Formula & Space group & Functional & Result \\
\hline
Sn$_5$ZnS$_3$Se$_3$ & R3 & r2SCAN+rVV10+SOC & volume of the unit cell (hexagonal axes) 1087 Å³; number of formula units Z 3 \\
MgZnO$_2$ & P3m1 & rigid-ion Morse (force field) & volume of the unit cell 47.37 Å³; number of atoms in the cell 4 \\
BaCaAlF7 & C2/m & DFT (r2SCAN) & volume of the unit cell 539.2 Å³; number of atoms in the cell 40 \\
TlAuF$_4$ & I4/mcm & DFT (r2SCAN) & volume of the unit cell 442.8 Å³; number of atoms in the cell 24; volume per atom 18.45 Å³ \\
Ta2NbVC3 & Cm & PET-OMat-S (machine-learned potential) & volume of the unit cell 169.4 Å³; number of atoms in the cell 14 \\
TaSiC$_2$ & P6$_3$mc & SevenNet-l3i5 (machine-learned potential) & volume of the unit cell 99.12 Å³; number of atoms in the cell 8 \\
MgSO & R3m & r2SCAN+rVV10 & volume of the unit cell (hexagonal axes, Z = 3) 129.0 Å³; volume per atom 14.33 Å³ \\
Mg$_2$AlO$_4$ & I4/mmm & MACE-MPA-0 (machine-learned potential) & volume of the unit cell 143.3 Å³; number of formula units Z 2; volume per atom 10.24 Å³ \\
P$_4$O$_9$ (tetraphosphorus nonaoxide) & R$\bar{3}$ & r2SCAN+D4 & volume of the unit cell (hexagonal axes, Z = 6) 1027 Å³ \\
Cu$_3$AlGa$_2$Te$_6$ & P31m & DFT (PBEsol) & volume of the unit cell (12 atoms) 323.4 Å³; volume per atom 26.95 Å³ \\
Ti$_2$Rh$_3$ & Immm & DFT (PBEsol) & volume of the unit cell 143.9 Å³; number of formula units Z 2 \\
RbLaIn$_2$Br$_6$ & R3 & r2SCAN+rVV10 & volume of the unit cell (hexagonal axes) 1143 Å³; number of formula units Z 3 \\